Calculated properties

[rSCAN] MgHgTe2 (space group Pmn21): unit cell volume (8 atoms) = 277.5 Å³
[PBE] ZrHfSi2 (space group Pmmm): unit cell volume = 71.96 Å³, number of atoms in the cell = 4, volume per atom = 17.99 Å³
[SevenNet-l3i5 (machine-learned potential)] yttrium titanium arsenide (YTi2As3) (space group I4/mmm): unit cell volume = 238.9 Å³, number of formula units Z = 2
[rMS-RPBEl] manganese nitride (Mn3N) (space group P6322) (remark: doubtful): unit cell volume (Z = 2) = 90.64 Å³, volume per atom = 11.33 Å³
[PBE] Pt-Ag-Cu-Ta compound PtAgCuTa (space group Pmmm): unit cell volume (Z = 1) = 64.79 Å³, volume per atom = 16.20 Å³
[PET-MAD-S 1.6 (machine-learned potential)] strontium gold antimonide (Sr4Au3Sb) (space group I4/mmm): unit cell volume (Z = 2) = 464.3 Å³, volume per atom = 29.02 Å³
[PBE] cubic VFeSb: unit cell volume = 194.3 Å³, number of atoms in the cell = 12, volume per atom = 16.19 Å³
[PBEsol] Co-Ni-Pt compound CoNiPt2 (space group P4/mmm): unit cell volume = 51.59 Å³, number of atoms in the cell = 4
[r2SCAN] GaSi2PO2N4 (space group P1): unit cell volume = 118.9 Å³, number of atoms in the cell = 10, volume per atom = 11.89 Å³
[HSE06] vanadium platinum silicide (VPtSi) (space group P63/mmc): unit cell volume = 85.79 Å³, number of atoms in the cell = 6
[r2SCAN] InGa2AsSb2 (space group Imm2): unit cell volume (Z = 2) = 343.7 Å³
[LDA] Fe-Co-Ni compound FeCoNi2 (space group Cm): unit cell volume = 81.70 Å³, number of formula units Z = 2
[rVV10] ZrSe2 (space group R-3m): unit cell volume (hexagonal axes) = 240.8 Å³, number of atoms in the cell = 9, volume per atom = 26.76 Å³
[MS-PBEl] Ta-W-Mo compound TaW2Mo (space group Immm): unit cell volume = 128.9 Å³, number of formula units Z = 2
[r2SCAN] PbGe14Si (space group P3m1): unit cell volume = 378.7 Å³, number of atoms in the cell = 16, volume per atom = 23.67 Å³
[PET-OMAD-S (machine-learned potential)] In3GaN4 (space group P-4m2): unit cell volume = 115.3 Å³, number of formula units Z = 1